Compound  Space group  Theory  Remark  Result
Rb₂AgP  Cmcm, No. 63  r²SCAN  -  volume of the unit cell (Z = 4) 500.7 Å³; volume per atom 31.29 Å³
Co₄InNi  P6̄m2, No. 187  HSE06  doubtful  volume of the unit cell 84.42 Å³; number of atoms in the cell 6
Ca5Cu2S4  R-3m  r²SCAN  -  volume of the unit cell (hexagonal axes) 735.2 Å³; number of formula units Z 3
Sr₄ZrN₄  P1̄, No. 2  r2SCAN+rVV10  -  volume of the unit cell 351.4 Å³; number of atoms in the cell 18; volume per atom 19.52 Å³
BaCu₂Sb₂Se₆  P1̄, No. 2  HSE06  -  volume of the unit cell 358.9 Å³; number of formula units Z 1
MgZnS₂  R3m, No. 160  PBEsol  -  volume of the unit cell (hexagonal axes) 250.1 Å³; number of formula units Z 3
ordered In₀.₅Ga₀.₃₇₅Al₀.₁₂₅As  P4̄m2, No. 115  HSE06  -  volume of the unit cell 409.9 Å³; number of atoms in the cell 16
Ta₃W₂Mo  P4/mmm, No. 123  MACE-MPA-0 (machine-learned potential)  -  volume of the unit cell 102.1 Å³; number of formula units Z 1
AgBC4PN3  R3m  r²SCAN  -  volume of the unit cell (hexagonal axes) 608.7 Å³; number of formula units Z 3
LiTaB₄  P6/mmm, No. 191  r²SCAN  -  volume of the unit cell (Z = 1) 55.32 Å³; volume per atom 9.220 Å³
SmAl₄C₃N  C2/m, No. 12  revTPSS  -  volume of the unit cell (Z = 4) 442.1 Å³; volume per atom 12.28 Å³
SmAgPb  P6₃mc, No. 186  PET-OMat-S (machine-learned potential)  -  volume of the unit cell 157.2 Å³; number of atoms in the cell 6
Ba₂AgGaN  P2₁/m, No. 11  r2SCAN+rVV10  -  volume of the unit cell (Z = 2) 271.2 Å³
PtGeSe₃  C2/m, No. 12  r2SCAN+rVV10  -  volume of the unit cell 493.8 Å³; number of atoms in the cell 20
MnPdGa  P63/mmc  r²SCAN  -  volume of the unit cell 89.64 Å³; number of atoms in the cell 6
ZrTaNbN₃  C2, No. 5  PET-MAD-S 1.6 (machine-learned potential)  -  volume of the unit cell 135.6 Å³; number of atoms in the cell 12
V₇Pd₉  I4/mmm, No. 139  r²SCAN  -  volume of the unit cell (Z = 2) 447.9 Å³
VCoPd  C2/m, No. 12  r²SCAN  -  volume of the unit cell (Z = 4) 154.7 Å³; volume per atom 12.89 Å³
C₈H₁₀CoN₄O₆S₂  P1̄, No. 2  r2SCAN+rVV10  -  volume of the unit cell (Z = 1) 300.4 Å³
RhCo₂  P6̄m2, No. 187  MACE-MPA-0 (machine-learned potential)  -  volume of the unit cell 148.0 Å³; number of formula units Z 4
Y2ZnRuO6  P21/c  r²SCAN  -  volume of the unit cell 231.4 Å³; number of atoms in the cell 20
HfZrTaNbSn2  Aem2  PBEsol  -  volume of the unit cell 492.2 Å³; number of formula units Z 4
Sr₃MoO₆  P2₁/c, No. 14  r²SCAN  -  volume of the unit cell 293.8 Å³; number of atoms in the cell 20; volume per atom 14.69 Å³
BeAlB  F4̄3m, No. 216  r²SCAN  -  volume of the unit cell 121.2 Å³; number of atoms in the cell 12
GeSbSe3  R-3  HSE06+D3  -  volume of the unit cell (hexagonal axes, Z = 6) 758.7 Å³; volume per atom 25.29 Å³
Nb₂CAs MAX phase  -  revPBE  -  volume of the unit cell 116.7 Å³; number of formula units Z 2
Pt₂Se₃Te  P3m1, No. 156  LDA  -  volume of the unit cell 126.8 Å³; number of formula units Z 1
PbCdSe2  Pmc21  OFR2  -  volume of the unit cell 254.1 Å³; number of formula units Z 2; volume per atom 31.76 Å³
CaHo6FeNi8Sb8  F-43m  r²SCAN  -  volume of the unit cell 1964 Å³; number of atoms in the cell 96
Al₆SiGe  P6̄m2, No. 187  LDA  -  volume of the unit cell 127.0 Å³; number of formula units Z 1; volume per atom 15.87 Å³
Cd₂Sn₂S₃Se  Cm, No. 8  PBEsol  -  volume of the unit cell 357.1 Å³; number of formula units Z 2
marcasite-type FeSe2  Pnnm  PBE  doubtful  volume of the unit cell (Z = 2) 100.4 Å³